Calculated properties

Au4LiCs3 (I-43m) by PBE -> net moment 0.00 μB/formula unit
Ag2PdLi2 (P4/mmm) by r²SCAN -> net moment 0.00 μB per formula unit
MnPt5 (Cmmm) by PBEsol+SOC -> magnetic moment per formula unit 4.49 μB
Au2MgGeSe4 (I-4) by r²SCAN+rVV10 -> net moment 0.00 μB/formula unit
SnPdGd (P-62m) by PBEsol (remark: other calculations of this phase find no net moment) -> net moment 7.11 μB per formula unit
Tl2Ni2NpS4 (C2/m) by r²SCAN -> total spin moment 0.00 μB/formula unit
In3SeS3 (I-43m) by r²SCAN -> magnetic moment 0.00 μB/formula unit
TiAuF5 (C2) by r²SCAN -> total spin moment per formula unit 0.00 μB
Pt2Se (R-3m) by r²SCAN+rVV10 -> net magnetic moment 0.00 μB/formula unit
Sn3Na8 (R-3m) by r²SCAN -> magnetic moment per formula unit 0.00 μB
V3NbTe8 (P-6m2) by r²SCAN+rVV10 (remark: the magnetic order is undecided) -> total magnetic moment per formula unit 3.93 μB
FeNpBr6 (P-31m) by r²SCAN+U+rVV10 -> net moment 0.00 μB per formula unit
Ru2LaCaGe2 (Pmma) by r²SCAN -> net moment 0.00 μB/formula unit
Zn2Ir2CoFeNb2 (P-4m2) by r²SCAN -> total spin moment 0.00 μB/formula unit
Au2Al (Pnma) by r²SCAN -> magnetic moment 0.00 μB/formula unit
SrSn3 (R3m) by r²SCAN -> total magnetic moment 0.00 μB per formula unit
ZnMg5N4 (Pmmn) by HSE06 -> magnetic moment 0.00 μB/formula unit
PuAgCa2O6 (C2/m) by r²SCAN -> net magnetic moment 0.00 μB per formula unit
CoPbF4 (C2/m) by DD-r²SCANH (remark: another spin order may be lower) -> total magnetic moment 3.0 μB/formula unit
K4SiSeS3 (P-43n) by r²SCAN+rVV10 -> net magnetic moment 0.00 μB/formula unit
thallium nickelate (Pnma) by PBE+U -> magnetic moment 1.0 μB/formula unit
Sn2Cu2Ba (I4/mmm) by r²SCAN -> net magnetic moment per formula unit 0.00 μB
Pt2PdCa2 (Immm) by r²SCAN -> magnetic moment 0.00 μB/formula unit
ThSiC2 (Cmce) by r²SCAN -> net moment per formula unit 0.00 μB
PdTaSi (Pnma) by r²SCAN -> magnetic moment 0.00 μB per formula unit
pyrite-type RuS2 (Pa-3) by r²SCAN -> total spin moment per formula unit 0.00 μB
Li2VCrO4 (C2/m) by PBE -> net magnetic moment 0.00 μB/formula unit
GaSbS3 (Pnma) by optB86b-vdW -> total magnetic moment per formula unit 0.00 μB
Co4Mo4SiGe3 (P-43m) by PBEsol (remark: another spin order may be lower) -> magnetic moment 2.93 μB/formula unit
Hg2SeS (R3m) by HSE06+D3 -> net moment 0.00 μB/formula unit
CsCl-type cobalt monosilicide (Pm-3m) by PBEsol -> total magnetic moment per formula unit 0.48 μB
Heusler VFe2Si by r²SCAN -> magnetic moment per formula unit 0.00 μB